Calculated properties

- Fe₅Ge (space group P-3m1, no. 164): r2SCAN meta-GGA unit cell volume (6 atoms) 71.58 Å³
- HfRu₄Zn₂Ge (space group P4/mmm, no. 123): MACE-MPA-0 (machine-learned potential) cell volume V 117.6 Å³, number of formula units Z 1, volume per atom 14.70 Å³
- Na8VO6 (space group P1): PBE+U volume of the unit cell (Z = 2) 451.5 Å³
- brownmillerite Sr₂ScGaO₅: DFT (PBE) volume of the conventional unit cell (36 atoms) 523.1 Å³, volume per atom 14.53 Å³
- TlSbSe₂ (space group P2₁/m, no. 11): r²SCAN+rVV10 cell volume 450.1 Å³, number of atoms in the cell 16, volume per atom 28.13 Å³
- WMoS₄ (space group P-6m2, no. 187): PBE+D3(BJ) volume of the conventional unit cell (6 atoms) 104.2 Å³
- Rb₈Pd₃PtGe₄O₁₆ (space group P-4, no. 81): r2SCAN meta-GGA unit cell volume (Z = 2) 1350 Å³
- CaMg2Te3 (space group Immm): r2SCAN meta-GGA unit cell volume (Z = 2) 341.4 Å³
- Pt₄NiPdSi₃ (space group Pm, no. 6): AM05 volume of the conventional unit cell 122.4 Å³, number of atoms in the cell 9
- BaZnGa3 (space group I-4m2): PET-MAD-S 1.6 (machine-learned potential) unit cell volume (Z = 2) 219.5 Å³, volume per atom 21.95 Å³
- Cd₂GeSiO₆ (space group P2₁/c, no. 14): DFT (PBEsol) unit cell volume (20 atoms) 195.8 Å³
- Ba2HfS5 (space group P2): r2SCAN meta-GGA unit cell volume (24 atoms) 659.8 Å³
- SnGe₂S₅O (space group P1, no. 1): r2SCAN meta-GGA volume of the unit cell 211.6 Å³, number of atoms in the cell 9
- L12 zirconium trialuminide (space group Pm-3m, no. 221): DFT (PBEsol) unit cell volume 67.54 Å³, number of atoms in the cell 4
- ReMn₂ (space group Fd-3m, no. 227): DFT (PBE) volume of the unit cell 287.0 Å³, number of formula units Z 8
- MgFeAlO₄ (space group Imma, no. 74): HSE06 hybrid DFT (remark: not the ground state) unit cell volume (Z = 4) 275.9 Å³, volume per atom 9.853 Å³
- RbAgAu₂Se₂ (space group C2/m, no. 12): r²SCAN+rVV10 unit cell volume 337.4 Å³, number of atoms in the cell 12
- MnFe₈Pt₃Pd₄ (space group P4mm, no. 99): r2SCAN meta-GGA cell volume 219.5 Å³, number of formula units Z 1
- Cd₂HgS₃ (space group I-4m2, no. 119): DFT (PBE) unit cell volume (12 atoms) 310.5 Å³
- Au₅Ge (space group R32, no. 155): HSE06 hybrid DFT unit cell volume (hexagonal axes) 317.0 Å³, number of formula units Z 3
- Bi₄GeTe₇ (space group P-3m1, no. 164): revTPSS cell volume (Z = 1) 401.0 Å³, volume per atom 33.42 Å³
- BaMnAs₂O₈ (space group C2/m, no. 12): r2SCAN meta-GGA (remark: not the ground state) cell volume V 334.9 Å³, number of atoms in the cell 24
- MgZn₃SeTe₃ (space group P3m1, no. 156): HSE06 hybrid DFT cell volume 228.6 Å³, number of formula units Z 1
- MnRhP₂ (space group Pmc2₁, no. 26): r2SCAN meta-GGA cell volume 107.1 Å³, number of formula units Z 2